Computed values

| Crystal | Symmetry | Functional | Result |
|---|---|---|---|
| Sc2IrGa8 | P4/mmm | DFT-r2SCAN | interband ε2 (0.5 eV) 47; interband ε2 (0.75 eV) 39; interband ε2 (1 eV) 33; interband ε2 (1.25 eV) 37; interband ε2 (1.5 eV) 30; interband ε2 (2 eV) 29 |
| Na2ZrSnSe4 | P2/m | r2SCAN+rVV10 | interband ε2 (0.5 eV) 0.34; interband ε2 (0.75 eV) 0.22; interband ε2 (1 eV) 1.6; interband ε2 (1.25 eV) 5.6; interband ε2 (1.5 eV) 11; interband ε2 (2 eV) 5.8 |
| Sc5PtIn4 | P4/mmm | DFT-r2SCAN | interband ε2 (3 eV) 12; interband ε2 (5 eV) 11 |
| Y2Rh2Ga | Immm | DFT-r2SCAN | interband ε2 (0.5 eV) 66; interband ε2 (0.75 eV) 45; interband ε2 (1 eV) 30; interband ε2 (1.25 eV) 17; interband ε2 (1.5 eV) 16; interband ε2 (2 eV) 14 |
| Cu5Ga4 | P-1 | DFT-r2SCAN | interband ε2 (3 eV) 8.9; interband ε2 (5 eV) 8.5 |
| InAl | P21/m | DFT-r2SCAN | interband ε2 (0.5 eV) 116; interband ε2 (0.75 eV) 77; interband ε2 (1 eV) 61; interband ε2 (1.25 eV) 74; interband ε2 (1.5 eV) 39; interband ε2 (2 eV) 18 |
| HfGa7 | Fm-3m | DFT-r2SCAN | interband ε2 (3 eV) 17; interband ε2 (5 eV) 5.2 |
| CaPtZn | Pnma | DFT-r2SCAN | interband ε2 (0.5 eV) 27; interband ε2 (0.75 eV) 38; interband ε2 (1 eV) 29; interband ε2 (1.25 eV) 18; interband ε2 (1.5 eV) 17; interband ε2 (2 eV) 19 |
| Sc5Mg4Pt4 | I4/m | DFT-r2SCAN | interband ε2 (3 eV) 9.1; interband ε2 (5 eV) 7.9 |
| Mn3GaC2 | P63/mmc | DFT-r2SCAN | interband ε2 (3 eV) 19; interband ε2 (5 eV) 12 |
| Rh5Pt4 | I4/mmm | DFT-r2SCAN | interband ε2 (0.5 eV) 161; interband ε2 (0.75 eV) 86; interband ε2 (1 eV) 61; interband ε2 (1.25 eV) 49; interband ε2 (1.5 eV) 39; interband ε2 (2 eV) 28 |
| ZrNb3C4 | Cmmm | DFT-r2SCAN | interband ε2 (3 eV) 9.9; interband ε2 (5 eV) 12 |